Formula & Space group & Theory & Result \\
\hline
Ag8OsV7F48 & R-3, #148 & r2SCAN meta-GGA & unit cell volume (hexagonal axes) 2698 Å³; number of formula units Z 3; volume per atom 14.05 Å³ \\
TaVNbN3 & P3, #143 & DFT (PBEsol) & unit cell volume (12 atoms) 127.2 Å³ \\
Fe3Ir & P4/mmm, #123 & r2SCAN meta-GGA & unit cell volume (Z = 1) 51.00 Å³; volume per atom 12.75 Å³ \\
Sr2MgAg3Al4 & P-4m2 & r2SCAN meta-GGA & unit cell volume 226.3 Å³; number of atoms in the cell 10 \\
La2GaAl & Amm2, #38 & r2SCAN meta-GGA & unit cell volume 230.7 Å³; number of formula units Z 2 \\
Sn2NiF6 & P-3 & r2SCAN meta-GGA & unit cell volume (Z = 1) 131.6 Å³ \\
AlSbO4 & P2/c & CHGNet 0.3.0 (machine-learned potential) & unit cell volume (Z = 2) 124.0 Å³ \\
ordered Si0.875Ge0.125 & P-43m, #215 & PET-OMAD-S (machine-learned potential) & unit cell volume 162.6 Å³; number of atoms in the cell 8 \\
rock salt magnesium selenide & Fm-3m, #225 & PET-MAD-S 1.6 (machine-learned potential) & unit cell volume 164.2 Å³; number of formula units Z 4 \\
Cd3SeTe2 & P3m1, #156 & Stillinger-Weber (force field) & unit cell volume 190.8 Å³; number of formula units Z 1 \\
Sc2ZrTiAu8 & I4/mmm, #139 & HSEsol & unit cell volume 421.5 Å³; number of formula units Z 2 \\
HfSi3O8 & C2/m, #12 & AM05 & unit cell volume (24 atoms) 214.7 Å³ \\
face-centered cubic titanium & - & DFT (PBEsol) & unit cell volume 66.47 Å³; number of atoms in the cell 4; volume per atom 16.62 Å³ \\
Hf4CN3 & Cmmm, #65 & DFT (PBEsol) & unit cell volume 185.5 Å³; number of formula units Z 2 \\
HfZrPd & P4/nmm & r2SCAN meta-GGA & unit cell volume (6 atoms) 117.8 Å³ \\
In2GaAlS6 & R3, #146 & MACE-MPA-0 (machine-learned potential) & unit cell volume (hexagonal axes) 611.3 Å³; number of formula units Z 3 \\